Q: What does r²SCAN+U give for monoclinic LiFeSi2O6 in P2_1/c, No. 14?
A: The unit cell volume is 416.0 Å³ and the number of atoms in the cell is 40.

Q: What does DFT (PBEsol) give for trigonal ordered Mg0.125Cd0.875O in P3m1, No. 156?
A: The unit cell volume is 249.8 Å³, the number of atoms in the cell is 16 and the volume per atom is 15.61 Å³.

Q: What does r²SCAN+D3 give for cubic intermetallic Au2HfAl in Fm-3m, No. 225?
A: The unit cell volume is 279.8 Å³ and the number of formula units Z is 4.

Task: estimate the r²SCAN+U result for monoclinic vanadium(III) chloride in C2/c, No. 15.
Answer: unit cell volume 416.5 Å³, number of atoms in the cell 16 and volume per atom 26.03 Å³

Q: What does DFT (r2SCAN) give for cubic Mg2CoH4 (magnesium cobalt hydride) in Fd-3m, No. 227?
A: The unit cell volume (Z = 8) is 508.5 Å³.

Task: estimate the rev-vdW-DF2 result for Co2ZrSi2 in I4/mmm.
Answer: unit cell volume (Z = 2) 134.4 Å³

Q: What does BEEF-vdW give for rhombohedral SbInTe2 in R-3m, No. 166?
A: The unit cell volume (hexagonal axes) is 413.9 Å³ and the number of formula units Z is 3.

Q: What does DFT (PBE) give for rhombohedral aluminium phosphide in R-3m, No. 166?
A: The unit cell volume (hexagonal axes) is 257.4 Å³ and the number of formula units Z is 6.

Task: estimate the r²SCAN+U result for BaMnCr2O8 in P-3m1.
Answer: unit cell volume (Z = 1) 190.3 Å³ and volume per atom 15.86 Å³

Task: estimate the WC result for tetragonal Cs2SeI4 in I4/mmm, No. 139.
Answer: unit cell volume (Z = 2) 698.1 Å³

Task: estimate the DFT (r2SCAN) result for orthorhombic Na2AuP (sodium gold phosphide) in Cmcm, No. 63.
Answer: unit cell volume (16 atoms) 341.1 Å³

Task: estimate the DFT (PBEsol) result for trigonal Cd6S5Se in P3m1, No. 156.
Answer: unit cell volume (Z = 1) 304.3 Å³

Q: What does DFT (r2SCAN) give for monoclinic intermetallic Ti8MnWCo2 in C2/m, No. 12?
A: The unit cell volume is 353.8 Å³ and the number of formula units Z is 2.

Task: estimate the hybrid DFT (HSE06) result for trigonal SrTlO6I in P312, No. 149.
Answer: unit cell volume (Z = 1) 137.6 Å³ and volume per atom 15.28 Å³

Q: What does DFT (r2SCAN) give for rhombohedral HfTa2MoC4 (hafnium tantalum molybdenum carbide) in R3m, No. 160?
A: The unit cell volume (hexagonal axes, Z = 3) is 269.4 Å³.

Task: estimate the DFT (r2SCAN) result for PdCuZn3 in Pnma.
Answer: unit cell volume 267.6 Å³ and number of atoms in the cell 20